Calculated properties

LiTl(111) (Pm-3m) on top of K$_{3}$Bi(10-10) (P6$_{3}$/mmc) by r2SCAN+rVV10 with HSE06 band edges (remark: this method failed a lab check: a barrier's change between two metals on one substrate) => electron barrier -0.32 eV
TaC(100)/1L-ZrSe$_{2}$ by r2SCAN+rVV10 with HSE06 band edges (remark: this method failed a lab check: a barrier's change between two contacts, against spectra) => electron barrier 0.220 eV, hole barrier 0.822 eV
PdSi/Si(001) Schottky junction, with interfacial Ge by r2SCAN with HSE06 band edges (remark: this method failed its lab check) => electron barrier 0.61 eV, hole barrier 0.51 eV
TaP(101) (I4$_{1}$md) on top of BaZnO$_{2}$(10-10) (P3$_{1}$21) by r2SCAN+rVV10 with HSE06 band edges (remark: this method failed a lab check: a barrier's change between two metals on one substrate) => electron barrier 0.45 eV, hole barrier 3.53 eV
I41/amd Sn(101) on Fm-3m MgO(100) by r2SCAN+rVV10 with HSE06 band edges (remark: this method failed a lab check: a barrier's change between two metals on one substrate) => electron barrier 3.88 eV, hole barrier 2.81 eV
Mo(111) (Im-3m) on top of CdCl$_{2}$(0001) (R-3m) by r2SCAN+rVV10 with HSE06 band edges (remark: this method failed a lab check: a barrier's change between two metals on one substrate) => electron barrier 0.0910 eV, hole barrier 4.77 eV
Ni$_{3}$Si(111) (Pm-3m) on top of GaPO$_{4}$(0001) (P3$_{1}$21) by r2SCAN+rVV10 with HSE06 band edges (remark: this method failed a lab check: a barrier's change between two metals on one substrate) => electron barrier 2.55 eV, hole barrier 4.17 eV
TiRe/4H-SiC(0001) Schottky junction by r2SCAN with HSE06 band edges (remark: this method failed its lab check) => electron barrier 1.49 eV, hole barrier 1.64 eV
PdCoO$_{2}$(01-15) (R-3m) on top of GeAsSe(001) (Pnna) by r2SCAN+rVV10 with HSE06 band edges (remark: this method failed a lab check: a barrier's change between two metals on one substrate) => electron barrier 1.09 eV, hole barrier 1.19 eV
P-3m1 Ta2C(10-10) on Fm-3m HoN(100) by r2SCAN+rVV10 with HSE06 band edges (remark: this method failed a lab check: a barrier's change between two metals on one substrate; 4f levels left out) => electron barrier -0.26 eV, hole barrier 1.09 eV
ErSi/Si(001) Schottky junction, with interfacial Sb by r2SCAN with HSE06 band edges (remark: this method failed its lab check; 4f levels left out) => electron barrier 0.40 eV, hole barrier 0.72 eV
Mg$_{3}$La/6H-SiC(0001) Schottky junction by r2SCAN with HSE06 band edges (remark: this method failed its lab check) => electron barrier 0.90 eV, hole barrier 2.00 eV